Calculated properties

Within r2SCAN, MnRh₅Al₄ (001) (No. 123) (top layer Mn, then Rh and, on the other side, top layer Rh, then Al) is found to have a mean E_surf of 2.24 J m-2 and an average of the principal surface stresses (mean of both faces, tension positive) of 1.8 N/m.

Within r2SCAN, Ti₅As₃ (No. 62) is found to have an elastic constant C44 of 51.4 GPa, an elastic constant C55 of 62.2 GPa and an elastic constant C66 of 78.7 GPa.

Within r2SCAN, MgCuAl (No. 74) is found to have a lightness in the CIE L*a*b* color space of 88, a redness (a*) of 0.00, a CIE b* of 0.00 and a CIELAB chroma of 0.00.

Within DD-r²SCANH, SnBiTe₃ (No. 148) is found to have a computed smallest direct gap of 0.669 eV.

Within r²SCAN+SOC, γ-NH4Br (P4/nmm) is found to have a spin-orbit-induced spin splitting in the valence band of 0.00 meV, a valence-band spin-splitting constant of 0.00 eV Å, a spin splitting ΔCB of 0.00 meV and a CB spin-splitting coefficient α of 0.00 eV Å.

tungsten digermanide (WGe₂) (No. 139) was studied in r²SCAN+SOC, where its volume equals 15.1 Å³ per atom.

Mo₅B₆ (No. 65) (partner: MgO(001)) was studied in r2SCAN, where its work of adhesion to the (001) face of MgO calculated with the r²SCAN meta-GGA equals 2.12 J m-2.

Within r2SCAN, amorphous Fe63Pt15Si12B10 (remark: a learned potential made the glass) is found to have a constant-volume specific heat (harmonic approximation, 500 K) of 0.346 kJ/(kg K) and a constant-volume specific heat (harmonic approximation, 600 K) of 0.351 kJ/(kg K).

Within r2SCAN, Y₂Rh₃IrGa₄ (No. 115) is found to have a Fermi-level density of states of 0.43 per eV per atom.

Within r²SCAN+rVV10, LiPbVO4 (P21/m) is found to have a volume of 13.8 Å³ per atom.

Within r2SCAN, Ta₂V₃Si (No. 166) is found to have a mean Bader effective charge QB of Ta of 0.36 e, a mean Bader effective charge QB of V of 0.22 e and a mean Bader effective charge QB of Si of -1.38 e.

Within r2SCAN, La2Cu3Ge (Fmmm) is found to have an interband ε2 at 0.5 eV of 66, an interband ε2 at 0.75 eV of 57, an interband ε2 at 1 eV of 40, an interband ε2 at 1.25 eV of 25, an interband ε2 at 1.5 eV of 18 and an interband ε2 at 2 eV of 15.

Within r²SCAN+rVV10, Th₄SiPTe₂ (No. 10) is found to have a real part of the relative permittivity at 633 nm of 1.6 and an imaginary part of the dielectric constant at a wavelength of 633 nm of 5.8.

Within r²SCAN+U+rVV10, K3NaCr2Br9 (P-3m1) is found to have a principal EFG component Vzz at the Na site of -0.28 ×10²¹ V/m², an asymmetry parameter of the electric field gradient at Na of 0.21, a magnitude of the Na quadrupole coupling constant of 0.703 MHz, a highest Na NQR frequency of 0.354 MHz, a principal EFG component Vzz at the Cr site of -5.34 ×10²¹ V/m² and an asymmetry parameter of the electric field gradient at Cr of 0.02.

Within r²SCAN+U shifted to the HSE06 gap, barium manganese tantalate (Ba₃MnTa₂O₉) (No. 164) is found to have an ordinary refractive index at 589 nm of 2.12 and an index of refraction along c at a wavelength of 589 nm of 2.10.

Within r2SCAN, Ti₄O (No. 47) is found to have a ρλ along the worst axis of 31.9 ×10⁻¹⁶ Ω m².